Calculated properties

Crystal	Space group	Method	Result
TiGeO4	P21/c, #14	PBEsol	cell volume V 118.9 Å³; number of atoms in the cell 12
CaBi2	Cmcm	PET-OMat-S (machine-learned potential)	cell volume V (12 atoms) 379.7 Å³; volume per atom 31.64 Å³
Ga2BAs3	Cc, #9	r2SCAN	cell volume V (Z = 4) 463.2 Å³
SrYAl4	I-4m2	MS-B86bl	cell volume V 301.9 Å³; number of formula units Z 2